Simulation summary

DFT-r2SCAN predicts that Rh5Ti2Si (Pbam, #55) has a cell volume V of 218.9 Å³ and a number of atoms in the cell of 16.

DFT-r2SCAN predicts that Th3MoN6 (Cmc21) has a cell volume V (Z = 4) of 644.0 Å³ and a volume per atom of 16.10 Å³.

DFT-PBE gives Co3Fe3AsP2 (Pm, #6) a cell volume V of 102.3 Å³ and a number of atoms in the cell of 9.

DFT-PBE gives spinel CdIn2O4 (Fd-3m) a cell volume V of 812.6 Å³, a number of atoms in the cell of 56 and a volume per atom of 14.51 Å³.

DFT-r2SCAN gives MoO3 (P6/mmm) a cell volume V (Z = 1) of 42.46 Å³ and a volume per atom of 10.62 Å³.

DFT-r2SCAN gives Hf6BP2 (P-62m, #189) a cell volume V (Z = 1) of 154.1 Å³ and a volume per atom of 17.12 Å³.

DFT-PBEsol predicts that Ir2Mg2Ge (Immm, #71) has a cell volume V of 169.2 Å³ and a number of atoms in the cell of 10.

r2SCAN+rVV10 predicts that BiRbPo2 (R-3m, #166) has a cell volume V (hexagonal axes, Z = 3) of 490.7 Å³.